Calculated properties

crystal  space group  case  method  result
NiRh₂InC  P4/mmm  -  r2SCAN meta-GGA  nearest neighbours (Ni–C) 1.94 Å; nearest neighbours (Rh–C) 2.04 Å; nearest neighbours (Rh–In) 2.82 Å
AgVWO₆  P-31c  -  r2SCAN meta-GGA  electron density of states mass 5.1 m_e; effective density of conduction states at 300 K 2.9e+20 per cm³; distance to the next conduction band 0.00 eV; hole mass 0.93 m_e; hole density of states mass 2.2 m_e; effective density of valence states at 300 K 8.4e+19 per cm³
LaNiPdGa2  P4/nmm  -  r2SCAN meta-GGA  unscreened plasma energy of free electrons 4.31 eV; least unscreened plasma energy over polarisations 2.98 eV; lowest plasmon 13.04 eV; plasmonic quality −ε1/ε2 at 633 nm 0.54; sunlight absorbed by an opaque piece 36 %; daylight through a 10 nm film 34 %
Ba₅Al₅P  P-6m2  -  r2SCAN meta-GGA  bulk modulus 33 GPa
P-3m1 Ag2F(01-11) on P-3m1 MgBr2(0001)  -  -  r²SCAN+rVV10  shortest distance across 3.07 Å; interface dipole 0.73 eV
Ti₄SnC₃  P6₃/mmc  -  r2SCAN meta-GGA  states at the Fermi level 0.33 per eV per atom
AgBi₂Se₃F  P2₁/m  -  r2SCAN meta-GGA  field gradient Vzz (Ag) 3.26 ×10²¹ V/m²; field gradient's asymmetry (Ag) 0.90; field gradient Vzz (F) -5.00 ×10²¹ V/m²; field gradient's asymmetry (F) 0.35
tungsten diarsenide  C2/m  +3% strain applied along the [010] axis  PET-OMat-S (machine-learned potential)  lowest optical phonon at the zone centre (negative if imaginary) 116.7 cm⁻¹